Computed values

## ordered SrNi2Si1.5Ge0.5 (Amm2, No. 38)
r²SCAN results
average bond length from Ge to its 4 closest atoms: 2.369 Å